Simulation summary

With r2SCAN+U and HSE06, we obtain for NiVO3 (P-1) an ε_inf of 5.72, a lattice contribution to the static dielectric constant of 11.5, an index of refraction of 2.39, a linear birefringence of 0.249, a reflectance in the transparent region below the gap of 0.168 and a clamped-ion polarisability of 7.17 Å³ per formula unit.

Calculations on Bi2LaO4F (P4/mmm) with hybrid DFT (HSE06) yield an ε_inf of 4.56, an index of refraction of 2.13, a linear birefringence of 0.060, a reflectance in the transparent region below the gap of 0.131 and a clamped-ion polarisability of 17.2 Å³ per formula unit.

Calculations on Nd2As4O9 (P-1) with DFT (r2SCAN) yield an ε_inf of 3.75, an index of refraction of 1.94, a linear birefringence of 0.070, a reflectance in the transparent region below the gap of 0.102, a clamped-ion polarisability of 27.2 Å³ per formula unit and a frequency of the highest polar LO mode of 846 cm-1.

Calculations on RuBa2O2Se2 (C2/m) with hybrid DFT (HSE06) yield an ε_inf of 6.97, an index of refraction of 2.64, a linear birefringence of 0.713, a reflectance in the transparent region below the gap of 0.203 and a clamped-ion polarisability of 24.7 Å³ per formula unit.

Calculations on W2CuYO8 (P2/c) with hybrid DFT (HSE06) yield an ε_inf of 4.95, an index of refraction of 2.23, a linear birefringence of 0.279, a reflectance in the transparent region below the gap of 0.144 and a clamped-ion polarisability of 19.9 Å³ per formula unit.

With hybrid DFT (HSE06), we obtain for K3SbO3 (P2_13) an ε_inf of 2.77, an index of refraction of 1.66, a linear birefringence of 0.000, a reflectance in the transparent region below the gap of 0.062 and a clamped-ion polarisability of 12.9 Å³ per formula unit.

With DFT (r2SCAN), we obtain for Ga3Na4Ge3O12Cl sodalite an ε_inf of 2.50, a lattice contribution to the static dielectric constant of 3.03, an index of refraction of 1.58, a linear birefringence of 0.000, a reflectance in the transparent region below the gap of 0.051 and a clamped-ion polarisability of 30.2 Å³ per formula unit.

With r2SCAN and r2SCAN+rVV10, we obtain for GeS2 (P4_2/nmc) an ε_inf of 5.63, a lattice contribution to the static dielectric constant of 2.88, an index of refraction of 2.37, a linear birefringence of 0.229, a reflectance in the transparent region below the gap of 0.166 and a clamped-ion polarisability of 9.63 Å³ per formula unit. When GeS2 (amorphous) is measured, the refractive index is 2.2 (at 589 nm).

Calculations on CaSnH12P6O12 (R-3) with r2SCAN and r2SCAN+rVV10 yield an ε_inf of 2.57, a lattice contribution to the static dielectric constant of 2.16, an index of refraction of 1.60, a linear birefringence of 0.033, a reflectance in the transparent region below the gap of 0.054 and a clamped-ion polarisability of 31.2 Å³ per formula unit.

With r2SCAN+rVV10 and HSE06, we obtain for C12H16CoN2O8 (Imm2) an ε_inf of 2.73, an index of refraction of 1.65, a linear birefringence of 0.171 and a clamped-ion polarisability of 29.5 Å³ per formula unit.

With r2SCAN and r2SCAN+rVV10, we obtain for ZrSe2S (P21/m) an ε_inf of 9.06, a lattice contribution to the static dielectric constant of 3.95, an index of refraction of 3.01, a linear birefringence of 0.903, a reflectance in the transparent region below the gap of 0.251 and a clamped-ion polarisability of 15.8 Å³ per formula unit.

With DFT (r2SCAN), we obtain for PbRe2O8 (P31m) an ε_inf of 3.64, a lattice contribution to the static dielectric constant of 9.66, an index of refraction of 1.91, a linear birefringence of 0.105, a reflectance in the transparent region below the gap of 0.098 and a clamped-ion polarisability of 19.4 Å³ per formula unit.

Calculations on InYO3 (Pnma) with hybrid DFT (HSE06) yield an ε_inf of 4.02, an index of refraction of 2.01, a linear birefringence of 0.040, a reflectance in the transparent region below the gap of 0.112 and a clamped-ion polarisability of 7.74 Å³ per formula unit.

With hybrid DFT (HSE06), we obtain for Yb2LiCl5 (C2/c) an ε_inf of 3.26, an index of refraction of 1.80, a linear birefringence of 0.014, a reflectance in the transparent region below the gap of 0.082 and a clamped-ion polarisability of 17.9 Å³ per formula unit.

With DFT (r2SCAN), we obtain for melilite-type Be2Er2GeO7 an ε_inf of 3.52, a lattice contribution to the static dielectric constant of 8.93, an index of refraction of 1.88, a linear birefringence of 0.040, a reflectance in the transparent region below the gap of 0.093 and a clamped-ion polarisability of 13.9 Å³ per formula unit.

Calculations on Ga2Mn3O8 (C2/m) with r2SCAN+U and HSE06 yield an ε_inf of 4.64, a lattice contribution to the static dielectric constant of 6.66, an index of refraction of 2.15, a linear birefringence of 0.215, a reflectance in the transparent region below the gap of 0.134 and a clamped-ion polarisability of 18.5 Å³ per formula unit.

With DFT (r2SCAN), we obtain for MoRh2Ba3O9 (P6_3/mmc) an ε_inf of 7.45, a lattice contribution to the static dielectric constant of 14.4, an index of refraction of 2.73, a linear birefringence of 0.197, a reflectance in the transparent region below the gap of 0.215 and a clamped-ion polarisability of 33.0 Å³ per formula unit.

Calculations on NiFe5O8 (C2/m) with hybrid DFT (HSE06) yield an ε_inf of 5.84, an index of refraction of 2.42, a linear birefringence of 0.182, a reflectance in the transparent region below the gap of 0.172 and a clamped-ion polarisability of 21.8 Å³ per formula unit.

With r2SCAN and HSE06, we obtain for 6H-TcBaO3 (P6_3/mmc) an ε_inf of 6.05, a lattice contribution to the static dielectric constant of 13.8, an index of refraction of 2.46, a linear birefringence of 0.187, a reflectance in the transparent region below the gap of 0.178 and a clamped-ion polarisability of 10.2 Å³ per formula unit.

Calculations on AsSeS (P2_1) with hybrid DFT (HSE06) yield an ε_inf of 6.17, an index of refraction of 2.48, a linear birefringence of 0.171, a reflectance in the transparent region below the gap of 0.182 and a clamped-ion polarisability of 12.1 Å³ per formula unit.

With hybrid DFT (HSE06), we obtain for V4O3F9 (C2) an ε_inf of 3.82, an index of refraction of 1.95, a linear birefringence of 0.479, a reflectance in the transparent region below the gap of 0.104 and a clamped-ion polarisability of 23.0 Å³ per formula unit.

Calculations on TbPtSb (F-43m) with DFT (r2SCAN) yield an ε_inf of 17.9, a lattice contribution to the static dielectric constant of 1.41, an index of refraction of 4.23, a linear birefringence of 0.000, a reflectance in the transparent region below the gap of 0.381 and a clamped-ion polarisability of 14.5 Å³ per formula unit.

Calculations on SnMn4H2Si4B2O18 (P-1) with hybrid DFT (HSE06) yield an ε_inf of 2.88, an index of refraction of 1.70, a linear birefringence of 0.016, a reflectance in the transparent region below the gap of 0.067 and a clamped-ion polarisability of 31.3 Å³ per formula unit.

With DFT (r2SCAN), we obtain for CaB2C6 (Fmm2) an ε_inf of 10.1, a lattice contribution to the static dielectric constant of 3.91, an index of refraction of 3.18, a linear birefringence of 1.865, a reflectance in the transparent region below the gap of 0.272 and a clamped-ion polarisability of 18.4 Å³ per formula unit.

Calculations on VMn2F6 (P4_2/mnm) with r2SCAN+U and HSE06 yield an ε_inf of 2.32, a lattice contribution to the static dielectric constant of 3.74, an index of refraction of 1.52, a linear birefringence of 0.022, a reflectance in the transparent region below the gap of 0.043 and a clamped-ion polarisability of 8.51 Å³ per formula unit.

Calculations on UPd3Rb2S6 (Fmmm) with r2SCAN+U and PBEsol+U yield an ε_inf of 6.74, a lattice contribution to the static dielectric constant of 6.89, an index of refraction of 2.60, a linear birefringence of 0.713, a reflectance in the transparent region below the gap of 0.197 and a clamped-ion polarisability of 48.0 Å³ per formula unit.

With DFT (r2SCAN), we obtain for IrGaS (Pmn2_1) an ε_inf of 17.1, a lattice contribution to the static dielectric constant of 6.84, an index of refraction of 4.14, a linear birefringence of 0.418, a reflectance in the transparent region below the gap of 0.373 and a clamped-ion polarisability of 9.84 Å³ per formula unit.

With DFT (r2SCAN), we obtain for BaSiF6 (Fm-3m) (remark: has imaginary modes) an ε_inf of 1.75, an index of refraction of 1.32, a linear birefringence of 0.000, a reflectance in the transparent region below the gap of 0.019, a clamped-ion polarisability of 7.48 Å³ per formula unit and a frequency of the highest polar LO mode of 808 cm-1.

With hybrid DFT (HSE06), we obtain for Ag2CuMnO4 (P2/m) an ε_inf of 6.79, an index of refraction of 2.61, a linear birefringence of 0.245, a reflectance in the transparent region below the gap of 0.198 and a clamped-ion polarisability of 15.1 Å³ per formula unit.

With DFT (r2SCAN), we obtain for CTAS (TaAl3Ca3Si2O14) an ε_inf of 3.09, a lattice contribution to the static dielectric constant of 11.4, an index of refraction of 1.76, a linear birefringence of 0.037, a reflectance in the transparent region below the gap of 0.075 and a clamped-ion polarisability of 26.8 Å³ per formula unit.

With DFT (r2SCAN), we obtain for HfZr3O8 (P-1) an ε_inf of 4.78, a lattice contribution to the static dielectric constant of 14.7, an index of refraction of 2.19, a linear birefringence of 0.092, a reflectance in the transparent region below the gap of 0.139 and a clamped-ion polarisability of 18.7 Å³ per formula unit.

Calculations on In4AsP3 (P-43m) with r2SCAN and r2SCAN+rVV10 yield an ε_inf of 10.3, a lattice contribution to the static dielectric constant of 2.90, an index of refraction of 3.20, a linear birefringence of 0.000, a reflectance in the transparent region below the gap of 0.275 and a clamped-ion polarisability of 37.7 Å³ per formula unit.